Co3 Nb2 Ni1 (P6_3/mmc, no. 194) by GGA-PBEsol → conventional cell volume (Z = 2) 147.8 Å³
Ag3 Pt1 (Pm-3m, no. 221) by r²SCAN → cell volume (Z = 1) 66.53 Å³